Simulation summary

| crystal | symmetry | case | functional | remark | net spin magnetisation per cell [μB] |
|---|---|---|---|---|---|
| Pt7Mn | I4/mmm | neutral manganese vacancy defect, 32 atoms/cell | HSE03 | doubtful | 13.84 |